Computed values

Task: estimate the r2SCAN+rVV10 result for GaSe2 (P1).
Answer: mean Bader charge (Ga) 1.07 e and mean Bader charge (Se) -0.54 e

Q: What does DFT (r2SCAN) give for PtMg$_3$Ca (P2$_1$/m, no. 11)?
A: The plasma frequency is 4.72 eV, the rms Fermi velocity is 6.59 ×10⁵ m/s, the resistivity times mean free path is 15.6 ×10⁻¹⁶ Ω m², the lowest plasma frequency is 4.12 eV, the highest plasma frequency is 5.71 eV and the resistivity times mean free path along best axis is 11.4 ×10⁻¹⁶ Ω m².

Task: estimate the PBEsol+SOC result for Hf2CSe (R-3m).
Answer: density of states within about 0.2 eV of the Fermi level 0.303 states/eV per atom and mean Fermi velocity 3.389 10⁵ m/s

Task: estimate the DFT (r2SCAN) result for SbSiTe3 (R-3, #148).
Answer: electronic permittivity by r2SCAN 15.54

Task: estimate the r2SCAN+U result for Ho2NiB4O10 (P2_1/c, #14).
Answer: Curie Weiss temperature without 4f moments 0.57 K

Q: What does DFT (r2SCAN) give for Ag$_2$Mo$_2$O$_{11}$Se$_2$ (C2/c, no. 15)?
A: The shear modulus is 18.5 GPa, the Young's modulus is 49.6 GPa, the Poisson ratio is 0.34, the density is 5.29 g/cm³, the hydrostatic bulk modulus is 46.1 GPa and the universal anisotropy index is 1.9.

Q: What does DFT (r2SCAN) give for CsLi$_2$O$_3$H$_3$ (P2$_1$/m, no. 11)?
A: The rms displacement at 298 K (O, a) is 0.141 Å, the rms displacement at 298 K (O, b) is 0.120 Å, the rms displacement at 298 K (O, c) is 0.148 Å, the rms displacement at 298 K (H, a) is 0.175 Å, the rms displacement at 298 K (H, b) is 0.199 Å and the rms displacement at 298 K (H, c) is 0.181 Å.

Task: estimate the hybrid DFT (HSE06) result for C$_{13}$H$_{10}$CdFNO$_5$($\bar{1}$11) (P$\bar{1}$, no. 2) (outermost layer O (out of C$_2$O$_2$), subsurface CHO (out of C$_2$H$_5$O$_2$F), CH$_4$OF (out of C$_2$H$_5$O$_2$F), C$_2$O (out of C$_2$O$_2$) and 2 C, from the bulk band edges).
Answer: surface ionization energy 7.63 eV

Task: estimate the DFT (r2SCAN) result for MoNi5 (P-62m).
Answer: Curie temperature 25 K, mean field temperature 32 K, Curie Weiss temperature 32 K and magnon bandwidth 115 meV

Q: What does HSE06 + spin-orbit coupling give for positive charge carriers (holes) in CaZnS$_2$O$_8$ (C2/m, no. 12)?
A: The highest power factor over relaxation time (300 K) is 12 ×10¹⁰ W/(m K² s), the highest power factor over relaxation time (600 K) is 29 ×10¹⁰ W/(m K² s) and the highest power factor over relaxation time (900 K) is 36 ×10¹⁰ W/(m K² s).

Task: estimate the r2SCAN+rVV10 result for BiAgCaTe$_3$ (P2$_1$/m, no. 11).
Answer: bulk over shear modulus 2.84, longitudinal sound speed 2.93 km/s, transverse sound speed 1.43 km/s, mean sound speed 1.61 km/s, Debye temperature 153 K and minimum lattice thermal conductivity 0.33 W/(m K)

Q: What does DFT (PBEsol) give for CdMgO$_2$ (R3m, no. 160) (remark: without LO-TO splitting)?
A: The highest zone-center phonon frequency is 556 cm-1.

Q: What does DFT (r2SCAN) give for Na4HgPt3O8 (C2/m)?
A: The nearest neighbours (Pt–O) is 2.02 Å, the nearest neighbours (Na–O) is 2.21 Å and the nearest neighbours (Hg–O) is 2.27 Å.

Task: estimate the r2SCAN+rVV10 result for TaNa$_3$Se$_3$S (R3m, no. 160).
Answer: energy above hull 103 meV/atom, cohesive energy 3.97 eV/atom, density 2.51 g/cm³ and formation energy with spin-orbit coupling -1.103 eV/atom

Q: What does r2SCAN+U+rVV10 give for Cu$_2$TlCs$_2$Cl$_6$ (C2/m, no. 12)?
A: The absorption of a small sphere in water (400 to 700 nm) is 4.3 μm²/μm³ and the absorption of a small sphere in water (700 to 1350 nm) is 9.8 μm²/μm³.

Task: estimate the DFT (r2SCAN) result for a neutral oxygen vacancy (VO) in ScLu$_3$O$_6$ (R$\bar{3}$, no. 148) (site 18f at 0.03 0.21 0.4, O-rich).
Answer: unrelaxed formation energy 7.05 eV and change of net moment 0.0 μB

Q: What does r2SCAN+U give for brannerite-type V$_2$MnO$_6$ (C2/m, no. 12)?
A: The energy above hull is 0.0 meV/atom and the density is 4.13 g/cm³.

Q: What does r2SCAN+D3(BJ) give for a two-dimensional structure of SnW$_2$S$_4$Se$_2$ (Cm, no. 8) (2 layers)?
A: The computed band gap is 0.54 eV.

Task: estimate the hybrid DFT (HSE06) result for MgUF5 (C2/c).
Answer: sizes of the largest moments within atomic spheres (U) 2.43 μB

Q: What does r2SCAN + spin-orbit coupling give for Bi$_2$Ca (Cmcm, no. 63) (remark: The undoped crystal's own electrons and holes change the coefficient by 10 μV/K or more up to 10²¹ per cm³ at 300 K, up to 10²¹ at 600 K and up to 10²¹ at 900 K, and the second set's often at heavier doping and lower temperature too. Those values, of which some even have their sign reversed, hang on the overlap, and on giving electrons and holes the same relaxation time. r2SCAN can close a real gap)?
A: The undoped Seebeck coefficient with scattering by density of states (600 K) is -9 μV/K and the undoped Seebeck coefficient with scattering by density of states (900 K) is -16 μV/K.

Q: What does r2SCAN+rVV10 with HSE06 band edges give for Sb on Se's site in Rb4Th2(P2Se6)3 (P-1) (site 2i at 0.11 0.27 0.83)?
A: The zero phonon line (hole capture at charge -1) is 1.27 eV, the relaxation energy (hole capture at charge -1) is 0.35 eV, the mean phonon energy (hole capture at charge -1) is 18 meV, the lower bound on the Huang Rhys factor (hole capture at charge -1) is 19.7, the classical barrier to nonradiative capture (hole capture at charge -1) is 0.60 eV and the emission peak if radiative (hole capture at charge -1) is 0.92 eV.

Q: What does r2SCAN+rVV10 with HSE06 band edges give for the rock salt-type LiF (110)/NiAl (110) interface?
A: The electron barrier is 5.67 eV.

Task: estimate the hybrid DFT (HSE06) result for Al$_5$InPSb$_5$ (P3m1, no. 156) (remark: doubtful: it includes the strain energy of another functional's geometry).
Answer: formation energy -0.28 eV/atom

Q: What does hybrid DFT (HSE06) give for (NH4)2VF5 (Pnma)?
A: The computed least direct gap is 3.81 eV.

Q: What does DFT (r2SCAN) give for Na$_4$TeO$_5$ (P$\bar{1}$, no. 2)?
A: The mean Bader basin volume (Na) is 8.1 Å³, the mean Bader basin volume (Te) is 9.0 Å³ and the mean Bader basin volume (O) is 16.0 Å³.

Q: What does hybrid DFT (HSE06) give for Ir$_4$Cu$_3$CaO$_{12}$ (Im$\bar{3}$, no. 204)?
A: The sizes of the largest moments within atomic spheres (Cu) is 0.69 μB and the sizes of the largest moments within atomic spheres (Ir) is 0.45 μB.

Task: estimate the r2SCAN+rVV10 result for Ba$_8$As$_5$Cl (I$\bar{4}$, no. 82).
Answer: formation energy -1.58 eV/atom

Q: What does r2SCAN+U give for PaCr$_4$Zn$_3$O$_{12}$ (Im$\bar{3}$, no. 204)?
A: The absorption of a small sphere in water (400 to 700 nm) is 4.2 μm²/μm³ and the absorption of a small sphere in water (700 to 1350 nm) is 1.0 μm²/μm³.

Task: estimate the DFT (r2SCAN) result for KTlRuF6 (I-4m2).
Answer: nearest neighbours (Ru–F) 1.88 Å, nearest neighbours (K–F) 2.96 Å and nearest neighbours (Tl–F) 2.96 Å

Task: estimate the r2SCAN+rVV10 with HSE06 band edges result for a sulfur-on-molybdenum antisite (SMo) in MoWS$_4$ (Amm2, no. 38) (in the growth that favours it most).
Answer: formation energy with Fermi level at valence band top (charge +1) 3.51 eV, formation energy with Fermi level at valence band top (charge 0) 3.45 eV, formation energy with Fermi level at valence band top (charge -1) 4.26 eV and formation energy with Fermi level at valence band top (charge -2) 5.63 eV

Task: estimate the DFT-LDA result for Al2Cu (C2/m).
Answer: density of states within about 0.2 eV of the Fermi level 0.300 states/eV per atom

Task: estimate the DFT (r2SCAN) result for Zn$_{31}$HgO$_{16}$Se$_{16}$(210) (C2, no. 5).
Answer: surface energy 0.53 J/m2